Computed values

In2Se3-tet on In2Se3-oct was studied in r²SCAN+rVV10 with HSE06 band edges (remark: unreliable, as it has next to no gap), where its ΔE_c (top layer relative to the bottom layer) equals 1.236 eV.

the 2D heterostructure MgCl2/WSeTe was studied in r²SCAN+rVV10 with HSE06 band edges, where its ΔE_c (top layer relative to the bottom layer) equals 1.34 eV.

the 2D heterostructure WTeS/PtSeS was studied in r²SCAN+rVV10 with HSE06 band edges, where its ΔE_c (top layer relative to the bottom layer) equals 0.214 eV.

the 2D heterostructure CdPSe3/MoTe2 was studied in r²SCAN+rVV10 with HSE06 band edges, where its ΔE_c (top layer relative to the bottom layer) equals -0.150 eV.

the 2D heterostructure MoSeS/WSe2 was studied in r²SCAN+rVV10 with HSE06 band edges, where its ΔE_c (top layer relative to the bottom layer) equals -0.799 eV.